{"formula": "Ag₂MgGeS₄", "sg": "Pmn2₁, #31", "case": "conduction electrons", "xc": "r²SCAN with spin–orbit coupling", "maximum power factor divided by relaxation time at room temperature [×10¹⁰ W/(m K² s)]": 1.9, "maximum power factor divided by relaxation time at 600 K [×10¹⁰ W/(m K² s)]": 6.9, "maximum power factor divided by relaxation time at 900 K [×10¹⁰ W/(m K² s)]": 16}
{"formula": "K₂SrCr₂O₈", "sg": "R-3m, #166", "case": "hole carriers", "xc": "r²SCAN with spin–orbit coupling", "maximum power factor divided by relaxation time at room temperature [×10¹⁰ W/(m K² s)]": 9.5, "maximum power factor divided by relaxation time at 600 K [×10¹⁰ W/(m K² s)]": 19, "maximum power factor divided by relaxation time at 900 K [×10¹⁰ W/(m K² s)]": 22}
{"formula": "Zn₂TiF₈", "sg": "C2/m, #12", "case": "conduction electrons", "xc": "r²SCAN with spin–orbit coupling", "remark": "The electrons are so heavy that they may hop rather than move in bands, which the calculation assumes", "maximum power factor divided by relaxation time at room temperature [×10¹⁰ W/(m K² s)]": 5.4, "maximum power factor divided by relaxation time at 600 K [×10¹⁰ W/(m K² s)]": 6.0, "maximum power factor divided by relaxation time at 900 K [×10¹⁰ W/(m K² s)]": 4.9}
{"formula": "Sc₂GeS₄", "sg": "Pnma, #62", "case": "hole carriers", "xc": "HSE06 with spin–orbit coupling", "maximum power factor divided by relaxation time at room temperature [×10¹⁰ W/(m K² s)]": 3.4, "maximum power factor divided by relaxation time at 600 K [×10¹⁰ W/(m K² s)]": 8.5}
{"formula": "SnO(SO4)", "sg": "C2/c", "case": "holes", "xc": "r²SCAN with spin–orbit coupling", "remark": "The holes are so heavy that they may hop rather than move in bands, which the calculation assumes", "maximum power factor divided by relaxation time at room temperature [×10¹⁰ W/(m K² s)]": 14, "maximum power factor divided by relaxation time at 600 K [×10¹⁰ W/(m K² s)]": 14, "maximum power factor divided by relaxation time at 900 K [×10¹⁰ W/(m K² s)]": 13}
{"formula": "Ba₂Te₃", "sg": "P-1, #2", "case": "hole carriers", "xc": "HSE06 with spin–orbit coupling", "maximum power factor divided by relaxation time at room temperature [×10¹⁰ W/(m K² s)]": 15, "maximum power factor divided by relaxation time at 600 K [×10¹⁰ W/(m K² s)]": 42, "maximum power factor divided by relaxation time at 900 K [×10¹⁰ W/(m K² s)]": 68}
{"formula": "m-hafnium oxide", "case": "hole carriers", "xc": "HSE06 with spin–orbit coupling", "maximum power factor divided by relaxation time at room temperature [×10¹⁰ W/(m K² s)]": 15, "maximum power factor divided by relaxation time at 600 K [×10¹⁰ W/(m K² s)]": 29, "maximum power factor divided by relaxation time at 900 K [×10¹⁰ W/(m K² s)]": 41}
{"formula": "ZrTi₂Ni₄Sb₄", "sg": "I-42m, #121", "case": "conduction electrons", "xc": "r²SCAN with spin–orbit coupling", "remark": "The undoped crystal's own electrons and holes change the coefficient by 10 μV/K or more up to 10¹⁸ per cm³ at 600 K and up to 10¹⁹ at 900 K, and the second set's often at heavier doping and lower temperature too. Those values hang on the gap, and on giving electrons and holes the same relaxation time. HSE06 gives these bands a gap of 0.92 eV", "maximum power factor divided by relaxation time at room temperature [×10¹⁰ W/(m K² s)]": 12, "maximum power factor divided by relaxation time at 600 K [×10¹⁰ W/(m K² s)]": 34, "maximum power factor divided by relaxation time at 900 K [×10¹⁰ W/(m K² s)]": 55}
{"formula": "BaSi2B2O8", "sg": "Pnma", "case": "holes", "xc": "r²SCAN with spin–orbit coupling", "remark": "The holes are so heavy that they may hop rather than move in bands, which the calculation assumes", "maximum power factor divided by relaxation time at room temperature [×10¹⁰ W/(m K² s)]": 6.1, "maximum power factor divided by relaxation time at 600 K [×10¹⁰ W/(m K² s)]": 6.0, "maximum power factor divided by relaxation time at 900 K [×10¹⁰ W/(m K² s)]": 5.8}
{"formula": "Ba₃Te₄O₁₁", "sg": "P-1, #2", "case": "conduction electrons", "xc": "r²SCAN with spin–orbit coupling", "maximum power factor divided by relaxation time at room temperature [×10¹⁰ W/(m K² s)]": 4.8, "maximum power factor divided by relaxation time at 600 K [×10¹⁰ W/(m K² s)]": 4.7, "maximum power factor divided by relaxation time at 900 K [×10¹⁰ W/(m K² s)]": 4.5}
{"formula": "Sr₂CaBi₂", "sg": "P-3m1, #164", "case": "conduction electrons", "xc": "r²SCAN with spin–orbit coupling", "remark": "The undoped crystal's own electrons and holes change the coefficient by 10 μV/K or more up to 10¹⁸ per cm³ at 600 K and up to 10¹⁹ at 900 K, and the second set's often at heavier doping and lower temperature too. Those values hang on the gap, and on giving electrons and holes the same relaxation time. r2SCAN usually makes a gap too narrow. HSE06 gives these bands a gap of 0.32 eV", "peak thermoelectric power factor per relaxation time at room temperature for a thermopower magnitude of 100 μV/K or more [×10¹⁰ W/(m K² s)]": 4.6}
{"formula": "KLaGeS₄", "sg": "P2₁, #4", "case": "conduction electrons", "xc": "HSE06 with spin–orbit coupling", "maximum power factor divided by relaxation time at room temperature [×10¹⁰ W/(m K² s)]": 6.8, "maximum power factor divided by relaxation time at 600 K [×10¹⁰ W/(m K² s)]": 14, "maximum power factor divided by relaxation time at 900 K [×10¹⁰ W/(m K² s)]": 19}
{"formula": "FePSe", "sg": "P21/c", "case": "holes", "xc": "r²SCAN with spin–orbit coupling", "remark": "The undoped crystal's own electrons and holes change the coefficient by 10 μV/K or more up to 10¹⁸ per cm³ at 300 K, up to 10²⁰ at 600 K and up to 10²⁰ at 900 K, and the second set's often at heavier doping and lower temperature too. Those values, of which some even have their sign reversed, hang on the gap, and on giving electrons and holes the same relaxation time. r2SCAN usually makes a gap too narrow. HSE06 gives these bands a gap of 0.94 eV", "peak thermoelectric power factor per relaxation time at room temperature for a thermopower magnitude of 100 μV/K or more [×10¹⁰ W/(m K² s)]": 5.1}
{"formula": "Ga3BN4", "sg": "Cm", "case": "electrons", "xc": "HSE06 with spin–orbit coupling", "maximum power factor divided by relaxation time at room temperature [×10¹⁰ W/(m K² s)]": 2.2, "maximum power factor divided by relaxation time at 600 K [×10¹⁰ W/(m K² s)]": 6.0, "maximum power factor divided by relaxation time at 900 K [×10¹⁰ W/(m K² s)]": 11}
{"formula": "RbNdTa2O7", "sg": "P4/mmm", "case": "electrons", "xc": "HSE06", "maximum power factor divided by relaxation time at room temperature [×10¹⁰ W/(m K² s)]": 5.3, "maximum power factor divided by relaxation time at 600 K [×10¹⁰ W/(m K² s)]": 12, "maximum power factor divided by relaxation time at 900 K [×10¹⁰ W/(m K² s)]": 21}
{"formula": "In₂Te₃ (indium(III) telluride)", "sg": "Cc, #9", "case": "hole carriers", "xc": "HSE06 with spin–orbit coupling", "maximum power factor divided by relaxation time at room temperature [×10¹⁰ W/(m K² s)]": 3.1, "maximum power factor divided by relaxation time at 600 K [×10¹⁰ W/(m K² s)]": 10, "maximum power factor divided by relaxation time at 900 K [×10¹⁰ W/(m K² s)]": 18}